DFT (r2SCAN) predicts that trigonal lithium beryllium aluminum hydride (Li2BeAlH6) [P-3] has a unit cell volume of 188.4 Å³ and a number of formula units Z of 2.
DFT (r2SCAN) predicts that Pd12PtZn3 [P4/mmm] has a unit cell volume (Z = 1) of 233.9 Å³.
DFT-PBE predicts that cubic SiSn [Pm-3m] has a unit cell volume of 42.48 Å³, a number of formula units Z of 1 and a volume per atom of 21.24 Å³.
DFT (r2SCAN) predicts that ZnZr6N4 [Cmcm] has a unit cell volume of 628.3 Å³ and a number of atoms in the cell of 44.
DFT (r2SCAN) predicts that orthorhombic tungsten manganese boride (WMnB2) [Amm2] has a unit cell volume (8 atoms) of 76.48 Å³.
DFT-PBE gives HfNbN2 [P-6m2] a unit cell volume (Z = 1) of 44.89 Å³.
DFT (r2SCAN) predicts that Ag3CuS2 [I41/a] has a unit cell volume of 922.1 Å³ and a number of atoms in the cell of 48.
DFT (r2SCAN) predicts that Li2Th2Zn15 [R-3m] has a unit cell volume (hexagonal axes) of 913.7 Å³ and a number of atoms in the cell of 57.